DFT results

When tetragonal LaY₂Pd (space group P4/mmm, tetragonal) is calculated with DFT (r2SCAN), the formation energy is -0.42 eV per atom. When orthorhombic Fe₂AsP (space group Pmc2₁, orthorhombic) is calculated with DFT (r2SCAN), the formation energy is -0.23 eV per atom. When paraelectric SbSI is calculated with r²SCAN+rVV10, the formation energy is -0.38 eV per atom. Experiment gives SbSI (phase not stated) a formation enthalpy of -25.4 kcal/mol (vapour pressure measurement). We ran DFT (PBEsol) on SnNi3 (space group I4/mmm) and found that its formation energy is -0.21 eV per atom. Measurements on SnNi3 (LT, P63/mmc) find a formation enthalpy of -93.8 kJ/mol (298 K). When Ru4RhAl5 (space group P4/mmm) is calculated with DFT (r2SCAN), the formation energy is -0.82 eV per atom. We ran r²SCAN+rVV10 on K3AgMgCl6 (space group R-3m) and found that its formation energy is -1.93 eV per atom. When orthorhombic CeNi₂Ga (space group Pmma, orthorhombic) is calculated with r²SCAN+rVV10, the formation energy is -0.49 eV per atom. When tetragonal BaCa₂LaIr (space group P4/mmm, tetragonal) is calculated with DFT (r2SCAN), the formation energy is -0.32 eV per atom. When monoclinic LiBa₄Pu₃O₁₂ (space group C2/m, monoclinic) is calculated with DFT (r2SCAN), the formation energy is -3.09 eV per atom. We ran r²SCAN+rVV10 on trigonal K₉O₂Br₃F (space group P3̄m1, trigonal) and found that its formation energy is -1.61 eV per atom. We ran DFT (r2SCAN) on tetragonal SrCa₅Cd₄ (space group P4/mmm, tetragonal) and found that its formation energy is -0.29 eV per atom. When Rh3Ga (space group I4/mmm) is calculated with DFT (r2SCAN), the formation energy is -0.35 eV per atom. We ran r²SCAN+U on monoclinic Ba₃CoTc₂O₉ (space group C2/m, monoclinic) and found that its formation energy is -2.39 eV per atom. When tetragonal SrCa₈Mg₄ (space group I4/mmm, tetragonal) is calculated with DFT (r2SCAN), the formation energy is -0.01 eV per atom. We ran r²SCAN+rVV10 on Cs4Hf3Se14 (space group C2/c) and found that its formation energy is -1.20 eV per atom. We ran DFT (PBEsol) on RuCu3Ti5 (space group I-4m2) and found that its formation energy is 0.37 eV per atom. When Ta3W3Li4 (space group Amm2) is calculated with DFT (r2SCAN), the formation energy is 0.53 eV per atom. We ran r²SCAN+rVV10 on monoclinic CrUSe₄ (space group P2/m, monoclinic) and found that its formation energy is -1.08 eV per atom. When ZrIn2Ga (space group I4/mmm) is calculated with DFT (r2SCAN), the formation energy is -0.40 eV per atom. When monoclinic Bi₂AsS₂ (space group C2/m, monoclinic) is calculated with LAK, the formation energy is -0.28 eV per atom. We ran PET-OMAD-S (machine-learned potential) on monoclinic PTeS (space group C2/m, monoclinic) and found that its formation energy is -0.01 eV per atom. When tetragonal Sn₂GeAs₄ (space group I4̄2m, tetragonal) is calculated with r²SCAN+rVV10, the formation energy is -0.04 eV per atom. We ran DFT (r2SCAN) on tetragonal Cu₂Ga (space group I4/mmm, tetragonal) (treated as non-magnetic) and found that its formation energy is -0.07 eV per atom. We ran DFT (r2SCAN) on LaPd2As2 (space group I4/mmm) and found that its formation energy is -0.99 eV per atom. When Nb6InBi (space group Pm-3) is calculated with DFT (r2SCAN), the formation energy is -0.04 eV per atom. When monoclinic SrCaSn₂Te₄ (space group P2/m, monoclinic) is calculated with vdW-DF2, the formation energy is -1.02 eV per atom. We ran DFT (r2SCAN) on monoclinic MgAg₂Ga₂ (space group C2/m, monoclinic) and found that its formation energy is -0.03 eV per atom. We ran MS2 on ZnGaSiN3 (space group Cc) (remark: doubtful: it includes the strain energy of another functional's geometry) and found that its formation energy is -0.63 eV per atom. We ran DFT (PBEsol) on monoclinic Zn₃HgV₄O₁₄ (space group C2, monoclinic) and found that its formation energy is -1.96 eV per atom. We ran OFR2 on tetragonal NbVSi (space group P4/nmm, tetragonal) and found that its formation energy is -0.63 eV per atom. When orthorhombic Sr₂SiSe₄ (space group Ama2, orthorhombic) is calculated with r²SCAN+rVV10, the formation energy is -1.61 eV per atom. When TlCdAsCl6 (space group P312) is calculated with r²SCAN+rVV10, the formation energy is -1.09 eV per atom.